## As1 Mn1 Os1 [P-62m]
r2SCAN results
net moment: 4.05 μB/formula unit